Simulation summary

[r²SCAN] Rh2Mg2SrB in P4/mmm: CIELAB lightness = 68, CIELAB a* = 0.00, yellowness (b*) = -3, CIELAB chroma C* = 3